PBEsol+DMFT at 600 K with a fixed double counting run on Fe₄LuSi₂ in #136, double counting: fixed, kelvin: 600 finished: share of the density of states projected onto magnetic ions at the poorer gap edge in dynamical mean-field theory (0 if there is no gap or a wide band sets it) = 0.0 %